Calculated properties

1. Ti4Bi2Sb5As in Amm2, no. 38, +2.4% biaxial strain in the (010) plane, other dimensions held: DFT (r2SCAN) mean nearest-neighbor separation 2.897 Å, minimum first-shell coordination distance d_min of Bi 2.882 Å, maximum first-shell bond length around bismuth 3.031 Å
2. CuAs2O6 in P-1, no. 2, -2.4% uniaxial strain along [010], other dimensions held: HSE06+D3 mean nearest-neighbor separation 1.729 Å, minimum first-shell coordination distance d_min of Cu 1.883 Å, maximum first-shell bond length around copper 1.986 Å
3. GeSc2HfO6 in P-6m2, no. 187, on the lattice of CdSc2HfO6: DFT (r2SCAN) mean nearest-neighbor separation 2.086 Å, average distance from the Ge site to its 3 nearest neighbors 2.023 Å
4. CaFe2Si2 in I4/mmm, no. 139, (101) surface, 7.2 Å film: DFT (r2SCAN) mean nearest-neighbor separation 2.388 Å, film thickness (nucleus to nucleus) 6.305 Å, shortest nearest-neighbor distance 2.213 Å